| compound | space group | case | functional | electron work function [eV] |
|---|---|---|---|---|
| (01-12) Hf₃Sc₅N₈ surface | R-3m | top layer Sc₂Hf₂N₄, then Sc₃HfN₄ | r2SCAN | 2.0 |
| (001) AuPtNb surface | Cmcm | 9.2 Å film | PBEsol | 4.9 |
| (111) V₇Ge surface | Pm-3 | top layer V, then 3 V | r2SCAN | 3.7 |
| (011) Sn₄Ag₄Pr₃ surface | Immm | top layer PrAg, then Sn | r2SCAN | 3.8 |